Calculated properties

GdSn3V8O27F in R-3
functional: a learned potential, on a structure that the potential relaxed and DFT didn't
MLIP-relaxed volume (no DFT relaxation): 17.50 Å^3/atom
MLIP formation energy (MLIP-relaxed structure, no DFT relaxation): -2.307 eV per atom
MLIP energy above competing phases (MLIP-relaxed structure, no DFT relaxation): 101 meV atom⁻¹

TaNbTe4 in P-6m2
functional: r2SCAN+rVV10
spectral width of the hyperbolic regime: 0.05 eV
mean imaginary part of the interband dielectric function from 800 to 2500 nm: 6.3

amorphous indium-germanium-selenium (6 at.% In, 46 at.% Ge and 48 at.% Se)
functional: r2SCAN+rVV10
remark: a learned potential made the glass
optical dielectric constant: 12.7
total static dielectric constant: 23.1

La4Ag in I4/mmm
functional: DFT-r2SCAN
small-sphere absorption in water over the 400–700 nm range: 17 μm²/μm³
small-sphere absorption in water over the 700–1350 nm range: 4.1 μm²/μm³

monoclinic Bi₂(SeO₃)₃ in P2₁/c, No. 14, interstitial H atom (Hᵢ)
functional: DFT-HSE06
(+/-) transition level above the valence band: 3.07 eV
(+/-) transition level below the conduction band: 1.71 eV

trigonal Sn₇Ge₄Si in P3m1, No. 156
functional: DFT-PBEsol
density of states N(E) averaged over approximately E_F ± 0.4 eV: 0.136 states/eV per atom

tetragonal Rb₂CaMgSb₂ in P-4m2, No. 115
functional: DFT-r2SCAN
minimum optical phonon frequency ω_min at the Γ point (imaginary modes negative): 57.88 cm⁻¹
Tr(κ_L)/3 at 300 K: 1.549 W/(m·K)
κ_L perpendicular to c at 300 K: 1.821 W/(m·K)
κ_ph ∥ c at 300 K: 1.005 W/(m·K)
isotopically pure lattice thermal conductivity κ_pure at 300 K, averaged over x, y and z: 1.565 W/(m·K)

tetragonal Mg₁₄NiVO₁₆ in P4/mmm, No. 123, temp. 300 K
functional: r2SCAN+U
frequency at 50% cumulative lattice thermal conductivity for 100 nm grains: 178 cm⁻¹
frequency at 90% cumulative lattice thermal conductivity for 100 nm grains: 385 cm⁻¹

trigonal Y₃P₂Te in P-3m1, No. 164
functional: DFT-r2SCAN
formation energy from the elements: -1.8 eV per atom

rhombohedral CsIF₆ in R-3, No. 148
functional: DFT-PBEsol
minimum optical phonon frequency ω_min at the Γ point (imaginary modes negative): 31.90 cm⁻¹
mean clamped-ion dielectric constant: 2.351
static refractive index n(0) averaged over directions: 1.533
optical birefringence (extraordinary minus ordinary): 0.022

orthorhombic La₃CuO₂S₃ in Pnma, No. 62
functional: DFT-r2SCAN
average Bader volume of La: 19.5 Å³
average Bader volume of Cu: 13.0 Å³
average Bader volume of O: 13.2 Å³
average Bader volume of S: 25.4 Å³

tetragonal MgTiNi₂Bi₂ in I-42d, No. 122, (103) surface plane, NM calculation
functional: DFT-r2SCAN
surface energy: 1.2 J m⁻²

tetragonal Ta₂MnRu₃ in P4/mmm, No. 123
functional: WC
density of states N(E) averaged over approximately E_F ± 0.2 eV: 0.543 states/eV per atom
spin polarization near the Fermi level: 15.83 %
largest local magnetic moment (spin contribution): 3.477 Bohr magnetons

Ruddlesden-Popper Sr2TiO4 in I4/mmm
functional: DFT-HSE06
calculated smallest direct gap: 3.685 eV

orthorhombic Tl₂SrO₄ in Pnma, No. 62
functional: DFT-HSE06
calculated lowest direct bandgap: 1.19 eV

Y4Zn2SnSiN8 in Cm
functional: PET-OMat-S+D3(BJ) (machine-learned potential)
formation energy from the elements: -1.0 eV per atom